First-principles data

We ran r2SCAN+rVV10 with HSE06 band edges on an As_Ge center in GeSe2 (germanium diselenide) [Fdd2, orthorhombic] (Wyckoff position 16b at (0.12, 0.14, -0.02), most favourable chemical potential limit for the defect) and found that its formation energy with Fermi level in mid gap is 0.95 eV.